First-principles data

Formula; Symmetry; Case; Theory; Remark; Result
PbTm2S4; Pnma; -; r²SCAN; -; volume 23.8 Å³/atom
K3BS3; P21/c; -; r²SCAN+rVV10; -; elastic constant (C46) -2.9 GPa
Ti6RuGa3; P21/m, No. 11; -; r²SCAN; -; "mean Bader basin volume (Ti) 12.0 Å³; mean Bader basin volume (Ru) 23.1 Å³; mean Bader basin volume (Ga) 20.3 Å³"
Cs3Ba2NpS6; C2/m, No. 12; -; HSE; -; computed least direct gap 1.81 eV
YSc2Sb; Cmcm, No. 63; -; r²SCAN+rVV10; metallic, and in good metals electrons carry most of the heat; "bulk over shear modulus 1.59; longitudinal sound speed 5.15 km/s; transverse sound speed 3.02 km/s; mean sound speed 3.34 km/s; Debye temperature 339 K; minimum lattice thermal conductivity 0.72 W/(m K)"
Sc2Ti2C3; C2/m; -; r²SCAN; -; elastic constant (C46) 1.2 GPa
MoRhPt; I4mm, No. 107; -; OFR2; -; energy of formation -0.27 eV/atom
BaZn2Si2O7; Cmcm, No. 63; Si 2p core level, reference: silicon, in space group 227; r²SCAN; -; "binding energy from the valence band top 99.54 eV; binding energy shift 0.75 eV; initial state part of the shift -1.50 eV; screening part of the shift 2.25 eV"
RbKSc2Br8; R-3, No. 148; -; r²SCAN+rVV10; -; "energy above hull 114 meV/atom; cohesive energy 3.71 eV/atom; density 3.25 g/cm³"
Ba2ZnF6; Cmce, No. 64; holes; r²SCAN + spin-orbit coupling; The holes are so heavy that they may hop rather than move in bands, which the calculation assumes; "Seebeck coefficient at 300 K (doping 1e+18 per cm³) 784 μV/K; Seebeck coefficient at 300 K (doping 1e+19 per cm³) 586 μV/K; Seebeck coefficient at 300 K (doping 1e+20 per cm³) 389 μV/K; Seebeck coefficient at 300 K (doping 1e+21 per cm³) 198 μV/K"
BaPt2S3; P41212, No. 92; -; r²SCAN; -; distance to the next valence band 0.00 eV
Ag2Au6Zn3; C2/m, No. 12; -; r²SCAN; -; elastic constant (C46) -4.7 GPa